Simulation summary

compound & space group & case & theory & median photon energy of the optical transitions [eV] & strain-induced change in total energy [meV atom⁻¹] & ⟨σ$_{∥}$⟩ (tension positive) [GPa] \\
\hline
ordered Hf$_{0.25}$Zr$_{0.75}$O$_{2}$ & I$\bar{4}$2m, #121 & (100) plane strained biaxially by -0.75% & PBEsol & 8.250 & 1.915 & -3.342 \\